Simulation summary

Within r²SCAN, MgCdSe2 (magnesium cadmium selenide) (Pna21) is found to have a magnetic moment of 0.00 μB per formula unit.
Ca2RuBiO6 (C2/m) was studied in GGA-PBEsol (remark: another spin order may be lower), where its magnetic moment equals 2.80 μB per formula unit.
BC8Rb (P-6) was studied in r2SCAN+rVV10, where its magnetic moment equals 0.00 μB per formula unit.
Pb2SnF6 (lead tin fluoride) (P4/nmm) was studied in r²SCAN, where its magnetic moment equals 0.00 μB per formula unit.